Simulation summary

Calculations on AgRh2Te4 [Fd-3m] with r2SCAN+rVV10 yield an occupation n_4d per Ag atom of 9.8, an occupied Ag 4d band centre relative to E_F of -4.73 eV, an occupation n_4d per Rh atom of 8.3, an occupied Rh 4d band centre relative to E_F of -2.71 eV, an occupation n_5s per Te atom of 1.8 and an occupied Te 5s band centre relative to E_F of -11.69 eV.
Calculations on orthorhombic BaZnTeO3Cl2 [No. 62] with r2SCAN meta-GGA yield an occupation n_5p per Te atom of 1.9, a centre of gravity of the occupied Te 5p states with respect to the top of the valence band of -3.77 eV, an occupation n_3p per Cl atom of 5.7, a centre of gravity of the occupied Cl 3p states with respect to the top of the valence band of -1.17 eV, an occupation n_2p per O atom of 5.1 and a centre of gravity of the occupied O 2p states with respect to the top of the valence band of -2.21 eV.
Calculations on monoclinic Bi5O2S5 [No. 12] with r2SCAN meta-GGA yield an occupation n_3p per S atom of 4.6 and an occupied S 3p band centre relative to E_F of -3.70 eV.
Calculations on rhombohedral Tl2MgSe2O6 [No. 166] with r2SCAN meta-GGA yield an occupation n_6s per Tl atom of 1.8, a centre of gravity of the occupied Tl 6s states with respect to the top of the valence band of -3.41 eV, an occupation n_6p per Tl atom of 0.7, a centre of gravity of the occupied Tl 6p states with respect to the top of the valence band of -3.51 eV, an occupation n_4p per Se atom of 2.1 and a centre of gravity of the occupied Se 4p states with respect to the top of the valence band of -5.32 eV.
With r2SCAN+U+rVV10, we obtain for tetragonal Mn4CsCl9 [No. 88] an occupation n_5p per Cs atom of 6.0, a centre of gravity of the occupied Cs 5p states with respect to the top of the valence band of -6.54 eV, an occupation n_3d per Mn atom of 5.2, a centre of gravity of the occupied Mn 3d states with respect to the top of the valence band of -2.71 eV, an occupation n_3p per Cl atom of 5.6 and a centre of gravity of the occupied Cl 3p states with respect to the top of the valence band of -2.37 eV.
With r2SCAN+rVV10, we obtain for C9H18N4O5 [P21] an occupation n_2p per C atom of 2.6, a centre of gravity of the occupied C 2p states with respect to the top of the valence band of -5.50 eV, an occupation n_1s per H atom of 0.6, a centre of gravity of the occupied H 1s states with respect to the top of the valence band of -6.51 eV, an occupation n_2p per O atom of 4.8 and a centre of gravity of the occupied O 2p states with respect to the top of the valence band of -3.84 eV.
With r2SCAN meta-GGA, we obtain for tetragonal Ir2TiZrCa [No. 119] an occupation n_4d per Zr atom of 3.1, an occupied Zr 4d band centre relative to E_F of -2.62 eV, an occupation n_3d per Ti atom of 2.8, an occupied Ti 3d band centre relative to E_F of -2.06 eV, an occupation n_5d per Ir atom of 8.1 and an occupied Ir 5d band centre relative to E_F of -3.08 eV.
Calculations on tetragonal Ga16Co3Gd4 [No. 123] with r2SCAN meta-GGA yield an occupation n_5d per Gd atom of 2.5, an occupied Gd 5d band centre relative to E_F of -2.90 eV, an occupation n_4f per Gd atom of 7.0, an occupied Gd 4f band centre relative to E_F of -5.11 eV, an occupation n_3d per Co atom of 8.0 and an occupied Co 3d band centre relative to E_F of -1.70 eV.